First-principles data

According to DFT-PBEsol, Na2HgSnCl6 (sodium mercury tin chloride) [R3] has a lowest optical-branch frequency at the BZ center (negative for an imaginary mode) of 51.64 cm^-1.
At the r2SCAN+rVV10 level, the Mössbauer hyperfine parameters of 121Sb in Ag3SbSe2S2 [C2] shows a Sb isomer shift relative to InSb of 0.54 mm/s, a Mössbauer quadrupole coupling of antimony of 1.12 mm/s, a main component V_zz of the EFG tensor at Sb of -2.55 ×10²¹ V/m² and an asymmetry parameter of the electric field gradient at Sb of 0.41.